Computed values

LAK gives filled skutterudite PrFe4P12 a cell volume (Z = 2) of 486.2 Å³.

MACE-MPA-0 (machine-learned potential) predicts that ScNi2Al (space group P63/mmc) has a cell volume (8 atoms) of 117.5 Å³ and a volume per atom of 14.68 Å³.

r²SCAN+rVV10 predicts that Cs3Nb2Br9 (space group P63/mmc) has a cell volume of 926.8 Å³, a number of atoms in the cell of 28 and a volume per atom of 33.10 Å³.

DFT-PBEsol gives Zn5S4Se (space group R3m) a cell volume (hexagonal axes) of 595.4 Å³ and a number of formula units Z of 3.

DFT-r2SCAN gives wurtzite SiGe a cell volume of 85.12 Å³ and a number of formula units Z of 2.

DFT-r2SCAN gives CaZn3 (space group Pm-3m) a cell volume (4 atoms) of 78.06 Å³ and a volume per atom of 19.51 Å³.

r²SCAN+rVV10 gives ZrNi2Cd3 (space group P6/mmm) a cell volume of 104.7 Å³ and a number of formula units Z of 1.

DFT-r2SCAN gives Ta4GeB2As (space group P-6m2) a cell volume of 117.5 Å³ and a number of formula units Z of 1.

DFT-PBE predicts that rock-salt ScN (space group Fm-3m) has a cell volume (Z = 4) of 92.03 Å³.

DFT-PBEsol gives MgHg2BeS4 (space group P3m1) a cell volume of 348.9 Å³ and a number of atoms in the cell of 16.

rev-vdW-DF2 predicts that LiPd2Sn (space group Fm-3m) has a cell volume of 260.2 Å³ and a number of atoms in the cell of 16.

DFT-r2SCAN predicts that Mn2Co4NiSiB2 (space group P4/mbm) has a cell volume (20 atoms) of 198.8 Å³.

PET-MAD-S 1.6 (machine-learned potential) predicts that tetragonal Ba122 (space group I4/mmm) has a cell volume of 194.8 Å³ and a number of atoms in the cell of 10.

PET-OMat-S (machine-learned potential) gives CoNiCu (space group Imm2) a cell volume (Z = 2) of 66.77 Å³.

PET-OMat-S (machine-learned potential) predicts that theta-CuGa2 (space group P4/mmm) has a cell volume (3 atoms) of 47.42 Å³.

PBE+U gives Na14MnNiO9 (space group P3) a cell volume (25 atoms) of 365.0 Å³ and a volume per atom of 14.60 Å³.

DFT (LDA) gives Sc5Ag4Tl (space group P4/mmm) a cell volume (Z = 1) of 192.6 Å³.

DFT-PBEsol predicts that tetraindium triselenide (space group Pnnm) has a cell volume (Z = 4) of 756.6 Å³.

PET-OMat-S (machine-learned potential) gives ordered SrScIn0.75Ga0.25 (space group I4mm) a cell volume (24 atoms) of 760.3 Å³ and a volume per atom of 31.68 Å³.

r²SCAN+U gives Rb2GaNp3O12 (space group C2/m) a cell volume of 614.2 Å³ and a number of formula units Z of 2.

DFT-HSE06 predicts that BAl3P3As (space group P3m1) has a cell volume (8 atoms) of 150.4 Å³.

MACE-MPA-0 (machine-learned potential) gives Be4SeO7 (space group R3) a cell volume (hexagonal axes, Z = 3) of 334.4 Å³ and a volume per atom of 9.290 Å³.

r²SCAN+D3(BJ) gives LaTeCl (space group Pmmn) a cell volume (Z = 2) of 224.0 Å³.

DFT-PBEsol predicts that HgGa4P4Se (space group R3m) has a cell volume (hexagonal axes) of 644.2 Å³, a number of formula units Z of 3 and a volume per atom of 21.47 Å³.

DFT-PBEsol gives ScIn2AlN4 (space group P2/m) a cell volume of 89.68 Å³ and a number of formula units Z of 1.

rev-vdW-DF2 predicts that Sn2PtS6 (space group C2/m) has a cell volume of 387.6 Å³ and a number of formula units Z of 2.

rMS-RPBEl gives NbIr2Al3 (space group P4/mmm) a cell volume of 87.33 Å³ and a number of atoms in the cell of 6.

rVV10 gives WTi3Se5TeS2 (space group P3m1) a cell volume of 268.5 Å³, a number of atoms in the cell of 12 and a volume per atom of 22.38 Å³.

DFT-r2SCAN predicts that CaCu2GeSi (space group I4mm) has a cell volume (Z = 2) of 166.2 Å³.

MACE-MPA-0 (machine-learned potential) gives tantalum pentoxide (space group Pbam) a cell volume (Z = 2) of 243.2 Å³ and a volume per atom of 17.37 Å³.

PET-OMat-S (machine-learned potential) gives rock-salt niobium carbide (space group Fm-3m) a cell volume (Z = 4) of 91.40 Å³.

r²SCAN+rVV10 predicts that α-cristobalite SiO2 (space group P41212) has a cell volume (12 atoms) of 161.6 Å³ and a volume per atom of 13.46 Å³.